First-principles data

Formula	Space group	Case	Functional	Result
Ga(IO3)3	P63, no. 173	at 300 K	r2SCAN	lattice heat conductivity 1.8 W m-1 K-1; monoisotopic lattice thermal conductivity 1.8 W m-1 K-1; polycrystalline lattice thermal conductivity (100 nm grain size) 1.4 W m-1 K-1; thermal diffusivity due to phonons 0.84 mm²/s; isochoric volumetric heat capacity 2.15 MJ/(m³ K); heat-capacity-weighted relative anharmonic linewidth (% of phonon frequency) 2.3
MgGaF5	P212121	at 600 K	r2SCAN	lattice heat conductivity 2.3 W m-1 K-1; monoisotopic lattice thermal conductivity 2.3 W m-1 K-1; polycrystalline lattice thermal conductivity (100 nm grain size) 2.1 W m-1 K-1; thermal diffusivity due to phonons 0.66 mm²/s; isochoric volumetric heat capacity 3.49 MJ/(m³ K); heat-capacity-weighted relative anharmonic linewidth (% of phonon frequency) 6.7
LaUO2Cl2	P4mm, no. 99	at 300 K	r²SCAN+U	lattice thermal conductivity (κl) along [100] 4.3 W m-1 K-1; lattice thermal conductivity along [010] 4.3 W m-1 K-1; κL,c 1.6 W m-1 K-1
zircon-type ThSiO4	-	at 600 K	r2SCAN	lattice heat conductivity 7.3 W m-1 K-1; monoisotopic lattice thermal conductivity 7.4 W m-1 K-1; polycrystalline lattice thermal conductivity (100 nm grain size) 5.1 W m-1 K-1; thermal diffusivity due to phonons 2.7 mm²/s; isochoric volumetric heat capacity 2.74 MJ/(m³ K); heat-capacity-weighted relative anharmonic linewidth (% of phonon frequency) 2.0
ZrNF	P21/c, no. 14	at 600 K	r2SCAN	lattice thermal conductivity (κl) along [100] 2.4 W m-1 K-1; lattice thermal conductivity along [010] 4.3 W m-1 K-1; κL,c 5.3 W m-1 K-1
Mg30NiFeO32	P4/mmm, no. 123	at 300 K	r²SCAN+U	lattice thermal conductivity (κl) along [100] 29 W m-1 K-1; lattice thermal conductivity along [010] 29 W m-1 K-1; κL,c 32 W m-1 K-1
defect chalcopyrite CdAl2Te4	I-4, no. 82	at 600 K	r²SCAN+rVV10	lattice thermal conductivity (κl) along [100] 1.7 W m-1 K-1; lattice thermal conductivity along [010] 1.7 W m-1 K-1; κL,c 1.8 W m-1 K-1
Mg31ZnO32	Pm-3m, no. 221	at 300 K	r2SCAN	lattice heat conductivity 34 W m-1 K-1; monoisotopic lattice thermal conductivity 35 W m-1 K-1; polycrystalline lattice thermal conductivity (100 nm grain size) 16 W m-1 K-1; thermal diffusivity due to phonons 10 mm²/s; isochoric volumetric heat capacity 3.29 MJ/(m³ K); heat-capacity-weighted relative anharmonic linewidth (% of phonon frequency) 0.80
GeIrS	P21/c	at 600 K	r2SCAN	lattice thermal conductivity (κl) along [100] 8.9 W m-1 K-1; lattice thermal conductivity along [010] 11 W m-1 K-1; κL,c 10 W m-1 K-1
CsMnF4	P4/n, no. 85	at 300 K	r²SCAN+U	lattice heat conductivity 0.93 W m-1 K-1; monoisotopic lattice thermal conductivity 0.93 W m-1 K-1; polycrystalline lattice thermal conductivity (100 nm grain size) 0.90 W m-1 K-1; thermal diffusivity due to phonons 0.44 mm²/s; isochoric volumetric heat capacity 2.14 MJ/(m³ K); heat-capacity-weighted relative anharmonic linewidth (% of phonon frequency) 6.6
CuGe2P3	Cc, no. 9	at 600 K	r2SCAN	lattice heat conductivity 17 W m-1 K-1; monoisotopic lattice thermal conductivity 17 W m-1 K-1; polycrystalline lattice thermal conductivity (100 nm grain size) 7.8 W m-1 K-1; thermal diffusivity due to phonons 8.1 mm²/s; isochoric volumetric heat capacity 2.09 MJ/(m³ K); heat-capacity-weighted relative anharmonic linewidth (% of phonon frequency) 1.6
AlSiP	R3m	at 600 K	r2SCAN	lattice heat conductivity 35 W m-1 K-1; monoisotopic lattice thermal conductivity 35 W m-1 K-1; polycrystalline lattice thermal conductivity (100 nm grain size) 18 W m-1 K-1; thermal diffusivity due to phonons 18 mm²/s; isochoric volumetric heat capacity 1.91 MJ/(m³ K); heat-capacity-weighted relative anharmonic linewidth (% of phonon frequency) 0.77